crystal  space group  functional  result
V₂KCsS₆  P1, No. 1  r2SCAN  cell volume V (10 atoms) 266.2 Å³; volume per atom 26.62 Å³
SrB4S7  Pmn21  r2SCAN  cell volume V 387.8 Å³; number of formula units Z 2
CsYPuI6  P312  r2SCAN+rVV10  cell volume V (Z = 1) 448.8 Å³
SnHf₃O₈  P2, No. 3  r2SCANh  cell volume V (Z = 1) 145.1 Å³
Ga₄NAs₂Sb  I4̄, No. 82  r2SCAN  cell volume V 329.5 Å³; number of atoms in the cell 16
Bi3InS6  P21/m  optB86b-vdW  cell volume V (Z = 2) 487.4 Å³
PdRh₃Fe₄  Im3̄m, No. 229  r2SCAN  cell volume V (Z = 2) 216.6 Å³; volume per atom 13.54 Å³
SrAu2GaGe  P4/nmm  r2SCAN  cell volume V (Z = 2) 213.0 Å³
Na13Sn3Te2  I4/mmm  r2SCAN  cell volume V (Z = 2) 1051 Å³
TiTaRe2  Fm-3m  r2SCAN  cell volume V 249.6 Å³; number of formula units Z 4
MAX-phase GaSc₂C  -  PBE  cell volume V 139.0 Å³; number of atoms in the cell 8
Mg₂ScSi₂  Pmc2₁, No. 26  r2SCAN  cell volume V (Z = 2) 188.2 Å³
V5SeS3  Cm  r2SCAN  cell volume V 260.4 Å³; number of atoms in the cell 18; volume per atom 14.47 Å³
ZnRhNiHf  F4̄3m, No. 216  r2SCAN  cell volume V 231.8 Å³; number of formula units Z 4
PbAg₇  Fm3̄m, No. 225  vdW-DF-C09  cell volume V (32 atoms) 580.5 Å³; volume per atom 18.14 Å³
TaHfSi₂  Pmmm, No. 47  PBEsol  cell volume V (Z = 1) 64.67 Å³